Calculated properties

Crystal  Space group  Theory  Result
LaZr2Pt2  I4/mmm  r²SCAN  La 5d contribution to N(EF) in states per eV per La atom 1.08; La 4f contribution to N(EF) in states per eV per La atom 0.10; Zr 4d contribution to N(EF) in states per eV per Zr atom 0.60; Pt 5d contribution to N(EF) in states per eV per Pt atom 0.15
YSbTe  P4/nmm, tetragonal  r2SCAN+rVV10  Y 4d contribution to N(EF) in states per eV per Y atom 0.085; Sb 5s contribution to N(EF) in states per eV per Sb atom 0.017; Sb 5p contribution to N(EF) in states per eV per Sb atom 0.17; Te 5s contribution to N(EF) in states per eV per Te atom 0.004; Te 5p contribution to N(EF) in states per eV per Te atom 0.22
Cu2AgZn6  C2/m, monoclinic  r²SCAN  Cu 3d contribution to N(EF) in states per eV per Cu atom 0.045; Ag 4d contribution to N(EF) in states per eV per Ag atom 0.029; Zn 3d contribution to N(EF) in states per eV per Zn atom 0.004
SrMg5In7  Imm2, orthorhombic  r²SCAN  Sr 4d contribution to N(EF) in states per eV per Sr atom 0.36; In 5s contribution to N(EF) in states per eV per In atom 0.11; In 5p contribution to N(EF) in states per eV per In atom 0.37
Sc4AlSnN2  P-6m2  r²SCAN  Sc 3d contribution to N(EF) in states per eV per Sc atom 0.68; Al 3p contribution to N(EF) in states per eV per Al atom 0.31; Sn 5s contribution to N(EF) in states per eV per Sn atom 0.019; Sn 5p contribution to N(EF) in states per eV per Sn atom 0.15; N 2p contribution to N(EF) in states per eV per N atom 0.026
La4SnSb2Te  I-4m2  r2SCAN+rVV10  Te 5s contribution to N(EF) in states per eV per Te atom 0.00; Te 5p contribution to N(EF) in states per eV per Te atom 0.016
Zr2TiNi2Pd2As4  Pm  r²SCAN  Zr 4d contribution to N(EF) in states per eV per Zr atom 0.23; Ti 3d contribution to N(EF) in states per eV per Ti atom 0.42; Ni 3d contribution to N(EF) in states per eV per Ni atom 0.18; Pd 4d contribution to N(EF) in states per eV per Pd atom 0.079; As 4s contribution to N(EF) in states per eV per As atom 0.005; As 4p contribution to N(EF) in states per eV per As atom 0.073
Sc6CoRh2  Fmmm  r²SCAN  Sc 3d contribution to N(EF) in states per eV per Sc atom 0.75; Co 3d contribution to N(EF) in states per eV per Co atom 0.10; Rh 4d contribution to N(EF) in states per eV per Rh atom 0.14
AgAu7In2Bi2  C2/m, monoclinic  r²SCAN  Ag 4d contribution to N(EF) in states per eV per Ag atom 0.043; Au 5d contribution to N(EF) in states per eV per Au atom 0.098; In 5s contribution to N(EF) in states per eV per In atom 0.12; In 5p contribution to N(EF) in states per eV per In atom 0.45; Bi 6s contribution to N(EF) in states per eV per Bi atom 0.024; Bi 6p contribution to N(EF) in states per eV per Bi atom 0.68
Nb4C3S  P63/mmc, hexagonal  r²SCAN  Nb 4d contribution to N(EF) in states per eV per Nb atom 0.53; C 2p contribution to N(EF) in states per eV per C atom 0.097; S 3p contribution to N(EF) in states per eV per S atom 0.18
La4Bi2O  I4/mmm, tetragonal  r2SCAN+rVV10  La 5d contribution to N(EF) in states per eV per La atom 0.94; La 4f contribution to N(EF) in states per eV per La atom 0.11; Bi 6s contribution to N(EF) in states per eV per Bi atom 0.004; Bi 6p contribution to N(EF) in states per eV per Bi atom 0.054; O 2p contribution to N(EF) in states per eV per O atom 0.026
Hf3Ti2Bi4  C2/m  r²SCAN  Hf 5d contribution to N(EF) in states per eV per Hf atom 0.83; Ti 3d contribution to N(EF) in states per eV per Ti atom 0.94; Bi 6s contribution to N(EF) in states per eV per Bi atom 0.016; Bi 6p contribution to N(EF) in states per eV per Bi atom 0.15